Calculated properties

C$_{16}$H$_{12}$CdCl$_2$N$_4$O$_2$ (100) (C2/c), top layer Cl, then Cd, from the bulk band edges
functional: HSE
valence band maximum below the vacuum level: 8.13 eV

olivine-type Ca$_2$GeS$_4$ (110), top layer S, then S, from the bulk band edges
functional: r²SCAN+rVV10
valence band maximum below the vacuum level: 6.93 eV

alpha-copper(II) metavanadate (01$\bar{1}$)
functional: r²SCAN+U+rVV10
valence band maximum below the vacuum level: 8.35 eV

FeSeS (001) (Pmn2$_1$), top layer Se, then Fe, from the bulk band edges
functional: r²SCAN
valence band maximum below the vacuum level: 5.68 eV

magnesium gallium sulfide (MgGa$_2$S$_4$) (C2/c), (010) slab, top layer MgGa$_2$S$_4$, then 2 S, from the bulk band edges
functional: HSE
valence band maximum below the vacuum level: 6.59 eV

Ga$_2$GeS (001) (I$\bar{4}$2d), top layer half a plane of Ga, then GeS, from the bulk band edges
functional: HSE
valence band maximum below the vacuum level: 5.09 eV

Ca4N2S (Cmcm), (130) surface, ending in CaS over 2 Ca, from the bulk band edges
functional: HSE
valence band maximum below the vacuum level: 3.57 eV

Cs$_2$NaInF$_6$ (111) (Fm$\bar{3}$m), top layer half a plane of Na, then CsF$_3$, from the bulk band edges
functional: r²SCAN
valence band maximum below the vacuum level: 7.04 eV

CuMg$_9$O$_{10}$ (30$\bar{1}$) (C2/m), top layer CuMg$_9$O$_{10}$, then CuMg$_9$O$_{10}$, from the bulk band edges
functional: r²SCAN
valence band maximum below the vacuum level: 3.70 eV

Cd$_3$ZnS$_2$Te$_2$ (11$\bar{2}$0) (P3m1), t$_{film}$ = 4.3 Å
functional: HSE
valence band maximum below the vacuum level: 6.40 eV

Gd11Y5O24 (C2), (001) surface, ending in GdO2 over O, 2 Y, O, GdO2, GdO3 and 2 Gd, from the bulk band edges
functional: r²SCAN
valence band maximum below the vacuum level: 5.08 eV

Cu$_2$ZnSiTeSe$_3$ (110) (Cm), top layer half a plane of Zn, then Te, from the bulk band edges
functional: HSE
valence band maximum below the vacuum level: 4.88 eV